Computed values

compound, space group, case, method, HSE06 hole conductivity mass m*_cond [m_0]
tetragonal barium dioxide, #139, carriers: holes, "a thermal average over PBEsol's bands (fitted to HSE06's, with spin-orbit coupling)", 2.958
Ga2 Mg1 N4 Sn1, #121, -, "a thermal average over PBEsol's bands (fitted to HSE06's, with spin-orbit coupling)", 1.257